Calculated properties

IrSCl (space group P21/m) | r²SCAN+rVV10 | mass density: 7.40 g/cc | E_coh: 4.56 eV atom⁻¹
Bi(OH)F2 (space group P212121) | r²SCAN+rVV10 | magnetic moment per atom: 0.00 μ_B/atom